First-principles data

CaAu$_{2}$ [Imma, orthorhombic], (121) slab by r2SCAN -> work function φ 3.54 eV
amorphous 70.1SnO$_{2}$–29.9In$_{2}$O$_{3}$ (mol%) by r2SCAN with HSE06's shift (remark: a learned potential made the glass) -> refractive index (633 nm) 2.116